Computed values

When Cs2Ba2O3 in R-3m is calculated with r2SCAN, the volume of the unit cell (hexagonal axes, 21 atoms) is 551.7 Å³. When Li2SiS3 in Cc, No. 9 is calculated with PBEsol, the volume of the unit cell is 459.1 Å³ and the number of formula units Z is 4. When SrCo2Al9 in I41/amd is calculated with r2SCAN, the volume of the unit cell is 770.4 Å³ and the number of formula units Z is 4. We ran PET-OMat-S (machine-learned potential) on Zr4In2CN in P-3m1, No. 164 and found that its volume of the unit cell is 144.7 Å³, its number of formula units Z is 1 and its volume per atom is 18.09 Å³. When Cd2OS in Cmc21 is calculated with r2SCAN, the volume of the unit cell is 304.0 Å³ and the number of atoms in the cell is 16. When NbCuSi in Cmcm is calculated with r2SCAN, the volume of the unit cell is 175.7 Å³ and the number of atoms in the cell is 12. When CsSnSb in P3m1, No. 156 is calculated with r2SCAN+rVV10, the volume of the unit cell is 122.5 Å³ and the number of atoms in the cell is 3. When BiNOF6 in R3, No. 146 is calculated with r2SCAN+rVV10, the volume of the unit cell (hexagonal axes, 27 atoms) is 366.1 Å³. We ran r2SCAN+U+rVV10 on jokokuite (MnSO4·5H2O) and found that its volume of the unit cell (Z = 2) is 364.6 Å³. When Ga3Al2As4Sb in Cm, No. 8 is calculated with r2SCAN, the volume of the unit cell is 479.5 Å³, the number of formula units Z is 2 and the volume per atom is 23.97 Å³. When Pb8S3Se5 in Pm is calculated with MACE-MPA-0 (machine-learned potential), the volume of the unit cell is 467.7 Å³ and the number of formula units Z is 1. We ran LAK on A15 trimolybdenum silicide in Pm-3n, No. 223 and found that its volume of the unit cell is 120.6 Å³ and its number of formula units Z is 2.